| Compound | Symmetry | Case | Method | Remark | Result |
|---|---|---|---|---|---|
| ordered Hf0.5Zr0.5O2 | Pc, #7 | tungsten–magnesium complex (W_Hf–Mg_Hf), compositionally ordered alloy | HSE | - | total magnetic moment in charge state +1 1 μ_B; total magnetic moment in charge state 0 0 μ_B; total magnetic moment in charge state -1 1 μ_B; total magnetic moment in charge state -2 2 μ_B; total magnetic moment in charge state -3 3 μ_B |
| zircon (ZrSiO4) | - | fluorine–aluminum complex (F_O–Al_Si) | HSE | - | total magnetic moment in charge state +1 1 μ_B; total magnetic moment in charge state 0 0 μ_B; total magnetic moment in charge state -1 1 μ_B |
| hexagonal La2O3 | - | oxygen–yttrium complex (O_i–Y_La) | HSE | - | total magnetic moment in charge state +2 0 μ_B; total magnetic moment in charge state 0 0 μ_B; total magnetic moment in charge state -2 0 μ_B |
| sinoite (Si2N2O) | - | boron–boron complex (B_Si–B_Si) | HSE | - | total magnetic moment in charge state -1 1 μ_B; total magnetic moment in charge state -2 0 μ_B |
| h-BN | P63/mmc, #194 | aluminum–aluminum complex (Al_B–Al_B) | HSE | Al_B–Al_B(-1) has rearranged away from the named sites | total magnetic moment in charge state -1 1 μ_B |
| molybdenite (MoS2) | P63/mmc, #194 | vacancy–niobium complex (V_Mo–Nb_Mo) | HSE | another spin is within 0.1 eV | total magnetic moment in charge state 0 1 μ_B; total magnetic moment in charge state -1 0 μ_B |
| m-ZrO2 | - | strontium–lanthanum complex (Sr_Zr–La_Zr) | HSE | the host may rearrange around La_Zr–Sr_Zr(0) | total magnetic moment in charge state 0 1 μ_B |
| Si-I | - | carbon–boron complex (C_i–B_Si) | HSE | - | total magnetic moment in charge state +1 0 μ_B; total magnetic moment in charge state 0 1 μ_B; total magnetic moment in charge state -1 0 μ_B |
| beta-Ga2O3 | - | tin–tin complex (Sn_Ga–Sn_Ga) | HSE | - | total magnetic moment in charge state +2 0 μ_B |
| zinc-blende InP | - | zinc–sulfur complex (Zn_In–S_P) | HSE | - | total magnetic moment in charge state 0 0 μ_B |
| wurtzite GaN | P63mc, #186 | vacancy–iron complex (V_Ga–Fe_Ga) | HSE | another spin is within 0.1 eV | total magnetic moment in charge state +1 3 μ_B; total magnetic moment in charge state 0 2 μ_B; total magnetic moment in charge state -1 3 μ_B; total magnetic moment in charge state -2 6 μ_B |
| monoclinic HfO2 | P21/c, #14 | hydrogen–yttrium complex (H_i–Y_Hf) | HSE | - | total magnetic moment in charge state +1 1 μ_B; total magnetic moment in charge state 0 0 μ_B; total magnetic moment in charge state -2 0 μ_B |